Calculated properties

| compound | symmetry | method | result |
|---|---|---|---|
| niobium tin oxide Nb3SnO8 | P2, No. 3 | PBEsol+DMFT | Sommerfeld parameter γ 37.46 mJ/(mol K²) |
| CaRhF6 | R-3 | r2SCAN meta-GGA | constant-volume heat capacity at 50 K 39.2 J/(mol K); constant-volume heat capacity at 100 K 86.4 J/(mol K); constant-volume heat capacity at 200 K 142.4 J/(mol K); constant-volume heat capacity at 298 K 167.2 J/(mol K); constant-volume heat capacity at 600 K 190.4 J/(mol K); constant-volume heat capacity at 1000 K 196.0 J/(mol K) |